Calculated properties

## Cr3VW2 (P4/mmm, No. 123)
r2SCAN results
magnetic polarization J: 0.11 T
P(EF): -25 %

## Ir2Ni3Zn2 (C2/m, No. 12)
r2SCAN results
magnetic polarization J: 0.31 T
P(EF): -17 %

## Fe8GaGe2 (Immm)
r2SCAN results
magnetic polarization J: 1.66 T
P(EF): -10 %

## B2CrMn5Mo2 (P4/mbm, No. 127)
r2SCAN results
magnetic polarization J: 0.075 T
P(EF): -7 %

## Rb2S6TiU2 (C2/m, No. 12)
r2SCAN+rVV10 results
magnetic polarization J: 0.23 T
P(EF): 100 %

## CrCsF6Ga (Imma, No. 74)
r2SCAN+U results
magnetic polarization J: 0.33 T

## FeRhTi2 (Fm-3m, No. 225)
r2SCAN results
magnetic polarization J: 0.17 T
P(EF): 44 %

## O5PuSe (P21/m, No. 11)
r2SCAN+rVV10 results
magnetic polarization J: 0.23 T

## SnTi2 (P63/mmc, No. 194)
r2SCAN+rVV10 results
remark: the magnetic order is undecided
magnetic polarization J: 0.01 T
abs(P(EF)): 3 %

## AgLa2NV (P4/mmm, No. 123)
r2SCAN results
magnetic polarization J: 0.25 T
P(EF): -1 %

## Al8Co4Mg (I4/mmm, No. 139)
r2SCAN results
magnetic polarization J: 0.10 T
P(EF): -27 %

## Cu2MnTe4 (Imma, No. 74)
r2SCAN results
magnetic polarization J: 0.22 T
P(EF): 13 %